DFT results

YZn5 (P6/mmm) | DFT-PBEsol | electronic DOS in a window of about ±0.2 eV centered on the Fermi energy 0.333 states/eV per atom | G_VRH 58.51 GPa | VRH Young's modulus 145.2 GPa | C11 157.7 GPa | C12 58.10 GPa | C13 56.46 GPa
TiB2 (P6/mmm), on the lattice of ZrB2 | DFT-r2SCAN | electronic DOS in a window of about ±0.2 eV centered on the Fermi energy 0.149 states/eV per atom
Ni2GaSb(100) surface (Pmn21, no. 31), 3.6 Å film | DFT-PBEsol | electronic DOS in a window of about ±0.2 eV centered on the Fermi energy 0.820 states/eV per atom
TiSeTe, free-standing 2D crystal, two layers, turned 180°, Se over Te | DFT (LDA) | electronic DOS in a window of about ±0.2 eV centered on the Fermi energy 0.434 states/eV per atom | bilayer E_bind per unit area 0.139 J m⁻²